α-cristobalite SiO2 (P41212) / MACE-MPA-0 (machine-learned potential) / cell volume V 186.1 Å³ / number of formula units Z 4
SrAu5Zn (I-4m2) / DFT (r2SCAN) / unit cell volume (14 atoms) 275.1 Å³ / volume per atom 19.65 Å³
Cr2HfCN2 (P3m1) / MACE-MPA-0 (machine-learned potential) / unit cell volume 56.51 Å³ / number of formula units Z 1
SnGe$_{2}$C$_{4}$Si (I$\bar{4}$2m) / PET-OMAD-S (machine-learned potential) / unit cell volume 197.9 Å³ / number of formula units Z 2
antiperovskite La$_{3}$AlC / PBE+D3(BJ) / volume of the unit cell (5 atoms) 138.5 Å³
WHfZrO$_{6}$ (P312) / DFT (LDA) / cell volume V (9 atoms) 102.8 Å³
Cs$_{2}$LiInCl$_{6}$ (P$\bar{3}$m1) / r2SCAN+D3(BJ)-ATM / unit-cell volume 283.1 Å³ / number of atoms in the cell 10
Na$_{2}$ZrAs$_{2}$ (P$\bar{3}$m1) / DFT-PBEsol / volume of the conventional unit cell 113.7 Å³ / number of formula units Z 1
SnS$_{2}$O$_{6}$F$_{2}$ (P2$_{1}$/c) / PBE0 / volume of the unit cell 725.6 Å³ / number of atoms in the cell 44
B$_{2}$NP (P$\bar{6}$m2) / GFN1-xTB (tight binding) / unit-cell volume 51.84 Å³ / number of formula units Z 1 / volume per atom 12.96 Å³
GaAlB$_{2}$As$_{4}$ (Pm) / DFT (r2SCAN) / cell volume V 145.7 Å³ / number of atoms in the cell 8
In$_{2}$NpF$_{4}$ (P$\bar{1}$) / r2SCAN+rVV10 / unit cell volume 348.0 Å³ / number of formula units Z 2
Cs2CdCrCl6 (P42/mnm) / DFT-PBE / conventional cell volume (20 atoms) 585.8 Å³ / volume per atom 29.29 Å³
Ge$_{7}$STe$_{6}$ (R$\bar{3}$m) / PET-OMAD-S (machine-learned potential) / unit-cell volume (hexagonal axes) 1035 Å³ / number of atoms in the cell 42
K$_{3}$NaSe$_{2}$ (P$\bar{4}$m2) / hybrid DFT (HSE06) / conventional cell volume (6 atoms) 211.9 Å³
CuAu-ordered GaAlAs2 (P-4m2) / MACE-MPA-0 (machine-learned potential) / cell volume V 94.22 Å³ / number of atoms in the cell 4
Ca$_{5}$Se$_{4}$Te (I4/m) / hybrid DFT (HSE06) / cell volume (20 atoms) 549.7 Å³
NaSbP$_{2}$S$_{6}$ (P2$_{1}$) / r2SCAN+rVV10 / unit-cell volume 453.2 Å³ / number of formula units Z 2
CdI2-type silicon disulfide (P$\bar{3}$m1) / rVV10 / cell volume V 55.97 Å³ / number of formula units Z 1 / volume per atom 18.66 Å³
GaSb3SeTe5 (Pm) / vdW-DF-C09 / unit cell volume (Z = 1) 304.0 Å³
Ga2TeSSe (Cc, No. 9) / DFT-PBEsol / cell volume V (20 atoms) 509.1 Å³ / volume per atom 25.45 Å³
Mo$_{3}$Pt$_{5}$ (Cmmm) / BEEF-vdW / unit cell volume (16 atoms) 251.0 Å³
RaAc$_{7}$Sb$_{5}$Te$_{2}$Se (P4/mmm) / r2SCAN+rVV10 / unit cell volume (16 atoms) 613.8 Å³ / volume per atom 38.36 Å³
gamma''-NbNi$_{3}$ / MS0 / cell volume 95.12 Å³ / number of formula units Z 2